Calculated properties

| Crystal | Space group | Method | Result |
|---|---|---|---|
| YNiAu | C2/m | r2SCAN | bare Drude plasma energy 3.84 eV; lowest principal unscreened plasma frequency 2.82 eV; lowest volume plasmon energy Ep 10.55 eV; LSPR quality factor −ε′/ε″ (λ = 633 nm) 0.13; solar absorptance of an opaque sample 41 %; T_lum (film thickness 10 nm) 23 % |
| Pd4Cu3Si | I4/mmm | r2SCAN | bare Drude plasma energy 5.57 eV; lowest principal unscreened plasma frequency 5.06 eV; LSPR quality factor −ε′/ε″ (λ = 633 nm) 0.50; solar absorptance of an opaque sample 36 %; T_lum (film thickness 10 nm) 29 %; hyperbolic spectral bandwidth Δ(ħω) 0.00 eV |
| Zr2MoGa | P4/mmm | r2SCAN | bare Drude plasma energy 4.14 eV; lowest principal unscreened plasma frequency 3.31 eV; lowest volume plasmon energy Ep 18.05 eV; solar absorptance of an opaque sample 44 %; T_lum (film thickness 10 nm) 17 %; hyperbolic spectral bandwidth Δ(ħω) 0.00 eV |
| ZrNi5P2 | Immm | r2SCAN | bare Drude plasma energy 3.23 eV; lowest principal unscreened plasma frequency 3.03 eV; lowest volume plasmon energy Ep 19.61 eV; LSPR quality factor −ε′/ε″ (λ = 633 nm) 0.11; solar absorptance of an opaque sample 45 %; T_lum (film thickness 10 nm) 30 % |